[SevenNet-l3i5 (machine-learned potential)] yttrium titanium arsenide (YTi2As3) in I4/mmm: lowest optical phonon frequency at Γ (imaginary shown as negative) = 33.98 cm^-1
[DFT-PBEsol] Ca2MoCuN2 in Pmmm (remark: doubtful: it relaxed to a cell whose proportions differ from the given one's by over 8%): lowest optical phonon frequency at Γ (imaginary shown as negative) = 48.97 cm^-1
[DFT-PBEsol] InAl4SbAs4 in Imm2, (001) plane strained biaxially by +1%: lowest optical phonon frequency at Γ (imaginary shown as negative) = 50.67 cm^-1
[DFT-PBEsol] AgInSSe in I212121: lowest optical phonon frequency at Γ (imaginary shown as negative) = 20.58 cm^-1, directionally averaged lattice thermal conductivity κL at 300 K = 1.068 W/(m·K), mean κ_lat of the monoisotopic crystal at T = 300 K = 1.070 W/(m·K)
[PET-OMat-S (machine-learned potential)] intermetallic ScRhNiHg in F-43m: lowest optical phonon frequency at Γ (imaginary shown as negative) = 128.2 cm^-1
[rVV10] GeBiTe3 in R-3: lowest optical phonon frequency at Γ (imaginary shown as negative) = 27.22 cm^-1
[DFT-PBEsol] MgTiAuLi in F-43m: lowest optical phonon frequency at Γ (imaginary shown as negative) = 166.2 cm^-1
[DFT (LDA)] sodium aluminum fluoride (Na2AlF5) in P4/mmm: lowest optical phonon frequency at Γ (imaginary shown as negative) = -91.73 cm^-1